[DFT-r2SCAN] orthorhombic Ir3Pt2Rh2 (space group Cmmm, orthorhombic): volume of the unit cell (14 atoms) = 205.5 Å³, volume per atom = 14.68 Å³